## NaBiSTe (space group R3m)
HSE06 results
theoretical energy gap: 2.0 eV

## RbBeCl3 (space group Cmc2_1, no. 36)
HSE06 results
theoretical energy gap: 6.9 eV